First-principles data

formula & space group & theory & remark & result \\
\hline
orthorhombic ordered Cd$_{0.75}$Hg$_{0.25}$S & #38 & HSE06 & - & unit-cell volume (16 atoms) 410.9 Å³ \\
cubic Nb$_{6}$CuTe & #200 & r2SCAN & - & unit-cell volume 140.2 Å³; number of formula units Z 1 \\
Cs2CrCl6 & I4/mmm & r2SCAN+U & - & unit-cell volume (Z = 2) 543.8 Å³ \\
tetragonal RbCuC$_{2}$ & #131 & r2SCAN & - & unit-cell volume (8 atoms) 199.4 Å³; volume per atom 24.92 Å³ \\
monoclinic BaSr$_{2}$Mg$_{3}$O$_{6}$ & #5 & SevenNet-0 (machine-learned potential) & - & unit-cell volume (24 atoms) 394.7 Å³; volume per atom 16.45 Å³ \\
PdCrO2 & R-3m & PBE & not the ground state & unit-cell volume (hexagonal axes, 12 atoms) 138.7 Å³ \\
orthorhombic Li$_{2}$CaBeN$_{2}$ & #58 & r2SCAN & - & unit-cell volume 134.9 Å³; number of formula units Z 2 \\
MAX-phase niobium gallium carbide & - & r2SCAN & - & unit-cell volume 115.6 Å³; number of formula units Z 2 \\
tetragonal Ca$_{2}$Au$_{3}$Ga$_{4}$Sb & #115 & r2SCAN & - & unit-cell volume (Z = 1) 211.8 Å³ \\
orthorhombic W$_{2}$GeSi$_{3}$ & #71 & SevenNet-l3i5 (machine-learned potential) & - & unit-cell volume 339.1 Å³; number of formula units Z 4 \\
RePtSe2Te2 & P-3m1 & rVV10 & - & unit-cell volume 145.3 Å³; number of atoms in the cell 6 \\
LaPr4Ga & P4/mmm & r2SCAN & - & unit-cell volume 202.1 Å³; number of atoms in the cell 6; volume per atom 33.68 Å³ \\
rutile niobium dioxide & - & SevenNet-l3i5 (machine-learned potential) & - & unit-cell volume 73.41 Å³; number of formula units Z 2 \\
monoclinic ZrTi$_{2}$Ni$_{4}$P$_{4}$ & #6 & r2SCAN & - & unit-cell volume 150.2 Å³; number of formula units Z 1; volume per atom 13.65 Å³ \\
tetragonal AlGaTe$_{5}$ & #82 & r2SCAN & - & unit-cell volume 461.5 Å³; number of atoms in the cell 14 \\
monoclinic V$_{2}$RhMoO$_{8}$ & #12 & PBE+U & - & unit-cell volume (48 atoms) 596.6 Å³; volume per atom 12.43 Å³ \\
triclinic Y$_{4}$In$_{4}$O$_{11}$ & #1 & r2SCAN & - & unit-cell volume 256.3 Å³; number of formula units Z 1 \\
tetragonal Ba$_{2}$Ti$_{2}$O$_{5}$ & #123 & r2SCAN & - & unit-cell volume 129.0 Å³; number of formula units Z 1; volume per atom 14.33 Å³ \\
tetragonal niobium arsenide (NbAs) & #109 & LDA & - & unit-cell volume 135.2 Å³; number of formula units Z 4 \\
orthorhombic ordered W$_{0.75}$Mo$_{0.25}$SeTe & #25 & PBE+D3(BJ) & - & unit-cell volume 265.1 Å³; number of atoms in the cell 12 \\
Li4Sm3Ge4 & Immm & PBE & - & unit-cell volume 434.9 Å³; number of formula units Z 2; volume per atom 19.77 Å³ \\
monoclinic CoNi$_{2}$AlSi$_{5}$ & #15 & r2SCAN & - & unit-cell volume 468.4 Å³; number of atoms in the cell 36 \\
Co7Ni3Ga4 & R3 & r2SCAN & - & unit-cell volume (hexagonal axes) 475.9 Å³; number of atoms in the cell 42 \\
tetragonal AgAuCuSbSe$_{4}$ & #82 & r2SCAN & - & unit-cell volume (Z = 2) 409.8 Å³ \\